| formula | space group | system | functional | result |
|---|---|---|---|---|
| Mn₂TiW₂ | R-3m | - | r2SCAN meta-GGA | bulk elastic modulus 159 GPa |
| CdF₆MgRb₂ | Fm-3m | (001) plane strained biaxially by -1% | HSE06 hybrid DFT | crystal density 4.605 g/cm3; mean NN distance 2.217 Å; distance from rubidium to the closest atom in its first coordination shell 2.981 Å; maximum distance from Rb to its first-shell neighbors 3.006 Å; out-of-plane strain ε_⊥ for the (001) orientation 0.669 % |